Simulation summary

Task: estimate the HSE06 hybrid DFT result for the magnesium cobalt oxide MgCo2O3 (Cmmm).
Answer: computed band gap 3.85 eV